GaPt₅Mg₂B₂ (P4/mbm, no. 127)
functional: r2SCAN meta-GGA
occupation n_2p per B atom: 2.7
mean energy of the filled boron 2p states measured from the Fermi level: -5.76 eV

ZnGe13Si17P (P1)
functional: r2SCAN meta-GGA
occupation n_3d per Zn atom: 9.9
mean energy of the filled zinc 3d states measured from the Fermi level: -6.88 eV
occupation n_4s per Ge atom: 1.3
mean energy of the filled germanium 4s states measured from the Fermi level: -9.06 eV
occupation n_4p per Ge atom: 2.7
mean energy of the filled germanium 4p states measured from the Fermi level: -3.48 eV

Co₂Sc₃Ge₃ (Cmcm, no. 63)
functional: r2SCAN meta-GGA
occupation n_4p per Ge atom: 3.3
mean energy of the filled germanium 4p states measured from the Fermi level: -3.19 eV

Cu₄Pd₂La₃ (C2/m, no. 12)
functional: r2SCAN meta-GGA
occupation n_5d per La atom: 2.2
mean energy of the filled lanthanum 5d states measured from the Fermi level: -2.41 eV
occupation n_4f per La atom: 0.2
mean energy of the filled lanthanum 4f states measured from the Fermi level: -2.21 eV
occupation n_4d per Pd atom: 9.3
mean energy of the filled palladium 4d states measured from the Fermi level: -3.29 eV